Computed values

Within r²SCAN, AgO2Pt (No. 10) is found to have a unit-cell volume (8 atoms) of 107.8 Å³. Within HSE06, AlAsGaIn2Sb3 (No. 1) is found to have a conventional cell volume (8 atoms) of 241.7 Å³. TaNb3Co4Ge4 (P-43m) was studied in PBEsol, where its unit cell volume equals 179.5 Å³ and its number of atoms in the cell equals 12. Sc2Hf (C2/m) was studied in r²SCAN, where its cell volume equals 285.0 Å³ and its number of formula units Z equals 4.